Task: estimate the DFT (r2SCAN) result for EuSnF7 [P21].
Answer: Eu root mean square displacement (1D RMSD) at 298 K 0.077 Å, Sn root mean square displacement (1D RMSD) at 298 K 0.077 Å and F root mean square displacement (1D RMSD) at 298 K 0.140 Å

Q: What does r2SCAN+rVV10 give for promethium protactinium selenide (PmPaSe4) [C2/m]?
A: The hole effective mass at 8° from [10−1] is 0.39 mₑ, the hole effective mass along the b axis is 0.57 mₑ and the hole effective mass at 28 degrees from the direction perpendicular to the ab plane is 1.6 mₑ.

Task: estimate the DFT (r2SCAN) result for lanthanum cobalt indium germanide (La2Co4InGe3) [P-4m2].
Answer: bulk modulus K 87 GPa

Q: What does DFT (r2SCAN) give for intermetallic Ba2CuSn3 [Fmmm]?
A: The crystallographic density Dx is 5.86 g/cc, the ΔE vs. competing phases is 4 meV/atom, the crystal binding energy relative to isolated atoms is 3.58 eV per atom and the N(EF) is 0.20 per eV per atom.

Q: What does DFT (r2SCAN) give for intermetallic Cu2Au5Zn5 [C2/m]?
A: The principal component of the electric field gradient at the copper site is -1.55 ×10²¹ V/m², the copper electric field gradient (EFG) asymmetry parameter is 0.73, the Cu quadrupolar coupling magnitude is 8.25 MHz and the Cu NQR frequency ν_NQR (highest line) is 4.48 MHz.

Task: estimate the r2SCAN+rVV10 result for strontium tin phosphide (SrSnP) [P4/nmm].
Answer: principal component of the electric field gradient at the phosphorus site 7.38 ×10²¹ V/m² and phosphorus electric field gradient (EFG) asymmetry parameter 0.00

Q: What does DFT (LDA) give for intermetallic UGa [P-6m2]?
A: The E_f is -0.09 eV per atom.

Q: What does r2SCAN+rVV10 give for C8H10Br2Cl4N6O2Pd [P-1]?
A: The average volume of palladium atoms by Bader partitioning is 20.9 Å^3, the average volume of carbon atoms by Bader partitioning is 7.3 Å^3, the average volume of oxygen atoms by Bader partitioning is 17.9 Å^3, the average volume of nitrogen atoms by Bader partitioning is 14.0 Å^3, the average volume of hydrogen atoms by Bader partitioning is 3.4 Å^3 and the average volume of bromine atoms by Bader partitioning is 34.8 Å^3.

Task: estimate the r2SCAN+rVV10 result for CrRuTe3 [Imm2] (remark: the magnetic order is undecided).
Answer: maximum local magnetic moment 3.53 μ_B, saturation magnetization 0.36 T, magnitude of the spin polarization at the Fermi level 100 % and E(lowest non-FM order) − E(FM) 0.0 meV per magnetic atom

Task: estimate the r2SCAN+rVV10 with HSE06 band edges result for the trigonal Sb2Te(0001)/orthorhombic AlGaN2(100) [wurtzite (11-20)] interface (remark: this method failed a lab check: a barrier's change between two metals on one substrate).
Answer: Schottky barrier Φn 2.23 eV and Schottky barrier Φp 2.16 eV

Q: What does DFT (r2SCAN) give for AcO4N [Pmmn]?
A: The E_hull is 0.0 meV/atom, the crystal binding energy relative to isolated atoms is 5.09 eV per atom, the crystallographic density Dx is 6.05 g/cc and the spin-orbit-corrected formation energy per atom is -1.803 eV per atom.

Task: estimate the DFT (r2SCAN) result for the (001) surface of LuVO3 [Pnma] (10.3 Å film).
Answer: surface energy σ 1.75 J m⁻²

Task: estimate the r2SCAN+rVV10 result for ferroelectric orthorhombic ZrO2(110) with a cubic CsF(110) overlayer.
Answer: work per unit area to separate the interface into two free surfaces 1.20 J m⁻², closest atomic contact across the interface 2.09 Å and interface dipole potential -1.68 eV

Q: What does r2SCAN with HSE06 band edges give for O vacancy in CaSeO4 [I41/a] (in equilibrium with the phases into which the crystal would decompose) (remark: further charges may be stable)?
A: The energy of formation for net charge +2 with the electron chemical potential at the VBM is -2.61 eV, the energy of formation for net charge +1 with the electron chemical potential at the VBM is -0.92 eV and the energy of formation for net charge 0 with the electron chemical potential at the VBM is 0.60 eV.

Q: What does r2SCAN+rVV10 give for NbSeO4 [P1]?
A: The calculated bandgap is 0.78 eV.

Task: estimate the r2SCAN+U result for chromium zirconium oxide (CrZrO4) [P2/c] (at 300 kelvin).
Answer: median mean free path of heat carriers 30 nm, median heat-carrier speed 4.0 km s⁻¹ and median phonon lifetime (heat-carrying modes) 6.1 ps

Task: estimate the DFT (r2SCAN) result for MgCd3O4 [P-43m] (at 300 K).
Answer: cutoff frequency for 50% of the phonon heat transport 52 1/cm and cutoff frequency for 90% of the phonon heat transport 100 1/cm

Q: What does DFT (r2SCAN) give for neodymium manganese germanide (NdMnGe) [P4/nmm]?
A: The bulk modulus K is 76 GPa.

Task: estimate the DFT (r2SCAN) result for Sr2Ga3Al4Sn [P-4m2].
Answer: absorption cross section per unit volume of a small sphere in water from 400 to 700 nm 10 μm²/μm³ and absorption cross section per unit volume of a small sphere in water from 700 to 1350 nm 4.3 μm²/μm³

Task: estimate the DFT (r2SCAN) result for Ga2SeO6 [P42/mnm].
Answer: E_f -1.37 eV per atom

Task: estimate the hybrid DFT (HSE06) result for indium titanium molybdenum oxide (InTiMoO6) [P42nm].
Answer: calculated minimum direct band gap 2.09 eV

Task: estimate the r2SCAN with HSE06 band edges result for a missing B atom (V_{B}) in KZn2BO3Cl2 [R32].
Answer: (−1/−2) CTL above the VBM 2.93 eV, (−1/−2) CTL below the CBM 2.66 eV, (−2/−3) CTL above the VBM 4.74 eV and (−2/−3) CTL below the CBM 0.84 eV

Q: What does HISS give for titanium orthosilicate [I41/a]?
A: The calculated bandgap is 4.96 eV.

Q: What does r2SCAN+rVV10 give for amorphous Sn13Sb8Te79 (remark: a learned potential made the glass)?
A: The mass density ρm is 5.92 g/cc.